Sr2Mg3Cd (space group R-3m); r2SCAN meta-GGA; states at the Fermi level per eV per atom of its element (Sr 4d): 1.18; states at the Fermi level per eV per atom of its element (Cd 4d): 0.006
Si, Si_i-Zn_Si; r2SCAN meta-GGA (remark: Zn_Si–Si_i(0) has rearranged away from the named sites); binding energy (positive if they attract) (Zn_Si(-2) + Si_i(+2) → Zn_Si–Si_i(0)): 3.45 eV
rhombohedral Ag1 Pd2 Si4 (space group R-3m); r2SCAN meta-GGA; colour CIELAB (L*): 78; colour CIELAB (a*): 3; colour CIELAB (b*): 5; colour CIELAB (C*): 6
tetragonal Hf1 In1 Ru2 (space group P4/mmm); r2SCAN meta-GGA; interband ε2 (3 eV): 17; interband ε2 (5 eV): 14
monoclinic Al8 Pd3 Y3 (space group C2/m); r2SCAN meta-GGA; states at the Fermi level: 0.32 per eV per atom
montebrasite (LiAl(PO4)(OH)); BLYP; static permittivity: 7.8
monoclinic Co1 Sc2 Si2 (space group C2/m); r2SCAN meta-GGA; energy of formation: -0.82 eV per atom
orthorhombic Ba2 Ni2 O5 (space group Aea2); r2SCAN+U; net moment: 0.00 μB per atom
trigonal Au3 Cs1 Se2 (space group P-3m1), for T = 300 K; r2SCAN+rVV10; frequency below which heat is carried (50%): 20 cm-1; frequency below which heat is carried (90%): 56 cm-1
cubic Al1 Gd3 O1 (space group Pm-3m); r2SCAN meta-GGA; net moment: 0.00 μB per atom
I-42d CuGaS2(110) on F-43m GaP(110); r2SCAN+rVV10 with HSE06 band edges; valence offset (film less substrate): -0.18 eV
orthorhombic Nd3 O7 Ta1 (space group C2221), for T = 300 K; r2SCAN meta-GGA; median speed (heat carriers along the worst direction): 1.8 km/s; median lifetime (heat carriers along the worst direction): 7.5 ps